Task: estimate the r2SCAN result for Tl5Nb2S4Br9 (space group Immm, orthorhombic).
Answer: density 5.70 g/cm³, energy above competing phases -1 meV/atom and cohesive energy 3.35 eV/atom

Task: estimate the LDA result for Janus PtSSe (space group P3m1) (remark: doubtful).
Answer: density of states within about 0.2 eV of the Fermi level 0.175 states/eV per atom